{"compound": "SrCaMgAs2", "space_group": "Cmc21", "system": "at 600 K", "method": "r2SCAN+rVV10", "phonon frequency below which 50% of the heat is carried [1/cm]": 49, "phonon frequency below which 90% of the heat is carried [1/cm]": 125}
{"compound": "Ba2Zr3S8", "space_group": "C2/m", "system": "(31-1) surface", "method": "r2SCAN+rVV10", "surface IP [eV]": 5.92}
{"compound": "iron thioaluminate", "space_group": "I-4, no. 82", "method": "DFT (r2SCAN)", "average spin moment per Fe atom including induced moments [μ_B]": 4}
{"compound": "Hf₂WPd", "space_group": "P4/mmm, no. 123", "method": "DFT (r2SCAN)", "electric field gradient Vzz at Hf [×10²¹ V/m²]": 6.47, "hafnium electric field gradient (EFG) asymmetry parameter": 0.00, "absolute value of the nuclear quadrupole coupling constant of hafnium [MHz]": 527, "highest pure quadrupole resonance frequency of hafnium [MHz]": 113, "electric field gradient Vzz at W [×10²¹ V/m²]": 24.2, "tungsten electric field gradient (EFG) asymmetry parameter": 0.00}
{"compound": "Ti₆AlAs₂", "space_group": "P-62m, no. 189", "method": "DFT-LDA", "near-Fermi-level density of states (DOS, window half-width ≈ 0.4 eV) [states/eV per atom]": 0.665}
{"compound": "Pb4AsP3", "space_group": "P-3", "system": "temperature: 300", "method": "r2SCAN+rVV10", "maximum directional lattice thermal conductivity at 300 K from the Boltzmann transport equation with r2SCAN [W/mK]": 1.37, "directionally averaged lattice thermal conductivity κl at 300 K for a monoisotopic composition (Peierls–Boltzmann equation, r2SCAN) [W/mK]": 1.12, "Γ_4ph/Γ_total of heat-carrying phonons at 300 K (r2SCAN, BTE) [%]": 10.2, "phonon mean free path at 50% cumulative lattice thermal conductivity at 300 K (BTE, r2SCAN) [nm]": 58.9, "lattice thermal conductivity along the a axis at 300 K from the Boltzmann transport equation with r2SCAN [W/mK]": 1.37, "lattice contribution to the thermal conductivity along b at 300 K (Boltzmann transport, r2SCAN meta-GGA) [W/mK]": 1.37}
{"compound": "Sr2Ti6O13", "space_group": "C2/m", "method": "r2SCAN+U shifted to the HSE06 gap", "theoretical onset energy in excess of the band gap Eg [eV]": 0.07, "direct-transition absorption onset at α = 10 × 10⁴ cm⁻¹ [eV]": 1.48, "ideal solar cell efficiency η (thickness L = 0.5 μm, direct absorption) [%]": 30.2}
{"compound": "RhCu₅", "space_group": "P4/mmm, no. 123", "method": "TM", "remark": "doubtful: it includes the strain energy of another functional's geometry", "formation enthalpy [eV per atom]": 0.04}